{"compound": "Bi2RuAlO6", "space_group": "P4/mmm, tetragonal", "method": "SevenNet-l3i5 (machine-learned potential)", "cell volume V [Å³]": 117.5, "number of atoms in the cell": 10}